First-principles data

With r2SCAN meta-GGA, we obtain for cubic Ba2LuIrO6 (Fm-3m, No. 225) an imaginary part of the dielectric constant due to interband transitions at 3 eV of 1.7 and an imaginary part of the dielectric constant due to interband transitions at 5 eV of 0.60.

Calculations on cubic La4RuIn12 (Im-3m, No. 229) with r2SCAN meta-GGA yield an imaginary part of the dielectric constant due to interband transitions at 3 eV of 11 and an imaginary part of the dielectric constant due to interband transitions at 5 eV of 8.5.

Calculations on SrNi2Cu3 (P6/mmm) with r2SCAN meta-GGA yield an imaginary part of the dielectric constant due to interband transitions at 3 eV of 12 and an imaginary part of the dielectric constant due to interband transitions at 5 eV of 4.2.

Calculations on rhombohedral Ag4GeSb3Te8 (R-3m, No. 166) with r2SCAN+rVV10 yield an imaginary part of the dielectric constant due to interband transitions at 0.5 eV of 1.8, an imaginary part of the dielectric constant due to interband transitions at 0.75 eV of 4.6, an imaginary part of the dielectric constant due to interband transitions at 1 eV of 14, an imaginary part of the dielectric constant due to interband transitions at 1.25 eV of 27, an imaginary part of the dielectric constant due to interband transitions at 1.5 eV of 44 and an imaginary part of the dielectric constant due to interband transitions at 2 eV of 53.

With r2SCAN meta-GGA, we obtain for monoclinic Tc2P3 (C2/m, No. 12) an imaginary part of the dielectric constant due to interband transitions at 0.5 eV of 20, an imaginary part of the dielectric constant due to interband transitions at 0.75 eV of 15, an imaginary part of the dielectric constant due to interband transitions at 1 eV of 19, an imaginary part of the dielectric constant due to interband transitions at 1.25 eV of 12, an imaginary part of the dielectric constant due to interband transitions at 1.5 eV of 11 and an imaginary part of the dielectric constant due to interband transitions at 2 eV of 12.

With r2SCAN meta-GGA, we obtain for orthorhombic BaTaS3 (Pnma, No. 62) an imaginary part of the dielectric constant due to interband transitions at 0.5 eV of 2.0, an imaginary part of the dielectric constant due to interband transitions at 0.75 eV of 0.67, an imaginary part of the dielectric constant due to interband transitions at 1 eV of 0.43, an imaginary part of the dielectric constant due to interband transitions at 1.25 eV of 0.69, an imaginary part of the dielectric constant due to interband transitions at 1.5 eV of 0.72 and an imaginary part of the dielectric constant due to interband transitions at 2 eV of 1.0.

Calculations on monoclinic RhGa6 (C2/c, No. 15) with r2SCAN meta-GGA yield an imaginary part of the dielectric constant due to interband transitions at 3 eV of 21 and an imaginary part of the dielectric constant due to interband transitions at 5 eV of 7.9.

Calculations on orthorhombic BaIn2GaSn (Imm2, No. 44) with r2SCAN meta-GGA yield an imaginary part of the dielectric constant due to interband transitions at 0.5 eV of 34, an imaginary part of the dielectric constant due to interband transitions at 0.75 eV of 29, an imaginary part of the dielectric constant due to interband transitions at 1 eV of 26, an imaginary part of the dielectric constant due to interband transitions at 1.25 eV of 25, an imaginary part of the dielectric constant due to interband transitions at 1.5 eV of 25 and an imaginary part of the dielectric constant due to interband transitions at 2 eV of 26.